hexagonal NiAg6O4 (#186); PBE+U; magnetic moment per formula unit: 0.00 μB
AgPdPtF6 (P42nm); r2SCAN; net magnetic moment: 1.00 μB per formula unit
GeAs4S8 (F-43m); r²SCAN+rVV10; total magnetic moment: 0.00 μB/formula unit
orthorhombic In2FeMnO6 (#59); r²SCAN+U; magnetic moment: 0.00 μB/formula unit
HgZn7P8Se8S16 (C2); r²SCAN+D4; total spin moment: 0.00 μB/formula unit
tetragonal Co4Mn4Cs3As7 (#123); r2SCAN; magnetic moment per formula unit: 1.69 μB
tetragonal MoZn3N4 (#121); r2SCAN; total spin moment per formula unit: 0.00 μB
tetragonal Ga4Ni8Fe2TiGe (#123); r2SCAN; total magnetic moment per formula unit: 0.00 Bohr magnetons
orthorhombic AlMn2CrNb3Si2 (#38); r2SCAN; net magnetic moment: 7.94 μB per formula unit
LaLuSc2O6 (Pmc21); r2SCAN; magnetic moment per formula unit: 0.00 μB
trigonal SnVZrSe6 (#156); HSE12 (remark: another spin order may be lower); total spin moment per formula unit: 1.00 μB
rhombohedral OsLi2Cl6 (#148); rVV10 (remark: another spin order may be lower); net magnetic moment: 2.00 μB per formula unit
hexagonal Mn2SbBi (#187); PBEsol; net magnetic moment: 6.77 μB per formula unit
orthorhombic CoSr2Se4 (#62); r2SCAN; magnetic moment per formula unit: 0.00 μB
rhombohedral Mo2Cs3Cl9 (#160); r²SCAN+rVV10; net magnetic moment: 0.00 μB per formula unit
HfNbSn (I4mm); r2SCAN; net magnetic moment: 0.00 μB per formula unit
tetragonal Co5Rh2Ir (#139); r2SCAN (remark: another spin order may be lower); net moment per formula unit: 12.64 μB
orthorhombic Fe2Mn2N (#65); PW91 (remark: another spin order may be lower); net moment: 8.53 μB/formula unit
V2Al4O9 (Pbam); r2SCAN; magnetic moment: 0.00 μB per formula unit
orthorhombic AlNi2Gd2 (#71); r2SCAN (remark: the magnetic order is undecided); total magnetic moment per formula unit: 0.00 μB
triclinic Nb3Bi4O12Cl3 (#1); r²SCAN+D4; net magnetic moment: 0.00 μB per formula unit
tetragonal Ba2NaBrF4 (#123); PBE; total spin moment: 0.00 μB/formula unit
triclinic PdCoPt6Fe8 (#2); r²SCAN+rVV10 (remark: another spin order may be lower); magnetic moment: 29.89 μB per formula unit
cubic In2Rh (#225); PBE; total spin moment: 0.00 μB per formula unit
monoclinic Cd3SiO4F2 (#11); HSE06; total magnetic moment: 0.00 μB/formula unit
hexagonal FeZr3Sc3Te2 (#189); r2SCAN; magnetic moment: 0.00 μB per formula unit
tetragonal Ni4Mo (#87); r2SCAN; net magnetic moment: 0.00 μB per formula unit
CoSnF6 (R-3); r2SCAN (remark: other calculations of this phase find no net moment); net magnetic moment: 3.00 μB/formula unit
orthorhombic PtSrGe2 (#63); r2SCAN; net moment per formula unit: 0.00 μB
triclinic calcium arsenate fluoride apatite; r2SCAN; total magnetic moment: 0.00 μB per formula unit
LiLu2Te3 (Immm); r²SCAN+rVV10; total magnetic moment per formula unit: 0.00 μB
trigonal V2OF5 (#145); r2SCAN (remark: another spin order may be lower); net magnetic moment: 3.00 μB/formula unit